compound; symmetry; method; calculated optical absorption onset relative to Eg [eV]; direct absorption edge (α = 10 μm⁻¹) [eV]; coefficient of direct absorption for 589 nm light [per μm]; ideal solar cell efficiency η (thickness L = 0.5 μm, direct absorption) [%]
RaFeO2Br; Cmcm; r2SCAN+U shifted to the HSE06 gap; 1.46; 3.58; 0.13; 5.6